- Tm₂TiO₅ [Pnma, #62]: r2SCAN meta-GGA cell volume V 409.3 Å³, number of formula units Z 4
- Ba₇Al₁₀ [R3̄m, #166]: r2SCAN meta-GGA cell volume (hexagonal axes) 1569 Å³, number of formula units Z 3
- Tl₄SbAsBi₂ [I4̄, #82]: DFT (PBEsol) unit cell volume 587.1 Å³, number of formula units Z 2, volume per atom 36.70 Å³
- CsBaInTe₃ [P2₁/m, #11]: DFT-LDA cell volume (12 atoms) 487.9 Å³
- cobaltous chromate [P622, #177]: r2SCAN+U+rVV10 conventional cell volume 1614 Å³, number of formula units Z 12
- BeBON [P3m1, #156]: DFT (PBE) unit cell volume 25.84 Å³, number of atoms in the cell 4
- VNi [Pm-3m]: rev-vdW-DF2 cell volume V (Z = 1) 24.22 Å³
- C₆H₄N₂O₇U [P2₁2₁2₁, #19]: r2SCAN+rVV10 unit cell volume 895.2 Å³, number of atoms in the cell 80
- K₂AgSb [Cmcm, #63]: r2SCAN+rVV10 volume of the conventional unit cell 533.3 Å³, number of formula units Z 4
- Zr₆RuCl₁₅ [Im3̄m, #229]: r2SCAN+rVV10 cell volume 1086 Å³, number of formula units Z 2
- Al3O3(PO4) [R3m]: HSE06 hybrid DFT unit cell volume (hexagonal axes) 334.3 Å³, number of formula units Z 3, volume per atom 10.13 Å³
- W3MoSe4Te4 [P3m1]: rev-vdW-DF2 unit cell volume 276.3 Å³, number of formula units Z 1